Calculated properties

PET-OMAD-S (machine-learned potential) run on Al2PAs [P-4m2, No. 115] finished: cell volume = 86.50 Å³, number of formula units Z = 1
PET-OMAD-S (machine-learned potential) run on WTaC2 [P4/mmm, No. 123] finished: volume of the conventional unit cell = 42.42 Å³, number of atoms in the cell = 4
GGA-PBEsol run on Fe3WSi2 [P4/mmm, No. 123] finished: cell volume = 66.85 Å³, number of formula units Z = 1
LDA run on Hg4MgSTe4 [I-4m2, No. 119] finished: volume of the conventional unit cell = 631.8 Å³, number of formula units Z = 2
GGA-PBEsol run on Sc3InN4 [C2/c] finished: unit-cell volume = 369.4 Å³, number of formula units Z = 4, volume per atom = 11.54 Å³
r²SCAN run on CuAuCl6 [R-3, No. 148] finished: cell volume (hexagonal axes) = 537.1 Å³, number of formula units Z = 3, volume per atom = 22.38 Å³
GGA-PBEsol run on AgKCl3 [R-3c, No. 167] finished: unit cell volume (hexagonal axes, Z = 6) = 744.1 Å³
MACE-MPA-0 (machine-learned potential) run on Bi2TmO4Br [P4/mmm, No. 123] finished: unit-cell volume = 140.3 Å³, number of atoms in the cell = 8, volume per atom = 17.54 Å³